Calculated properties

Crystal; Space group; Case; Theory; Result
SrSc2Si3O10; P21/m; -; r2SCAN meta-GGA; "per-axis rms displacement of Sr atoms from equilibrium at 298 K 0.085 Å; per-axis rms displacement of Sc atoms from equilibrium at 298 K 0.067 Å; per-axis rms displacement of Si atoms from equilibrium at 298 K 0.064 Å; per-axis rms displacement of O atoms from equilibrium at 298 K 0.085 Å"
trigonal InGaSeTe; No. 156; sheet, 1 ML; PET-MAD-S 1.6+D3(BJ) (machine-learned potential); cleavage energy Ecl 0.31 J m-2
monoclinic BaNi2Sn2; No. 12; -; r2SCAN meta-GGA; "Ba 5p electron count per atom (filled states) 6.0; barycentre of the filled part of the Ba 5p band referenced to the Fermi energy -13.62 eV; Ni 3d electron count per atom (filled states) 9.0; barycentre of the filled part of the Ni 3d band referenced to the Fermi energy -1.65 eV; Sn 5s electron count per atom (filled states) 1.6; barycentre of the filled part of the Sn 5s band referenced to the Fermi energy -7.45 eV"
Ti6CrAl5; P2/m; -; DFT (PBEsol); theoretical E_gap 0.00 eV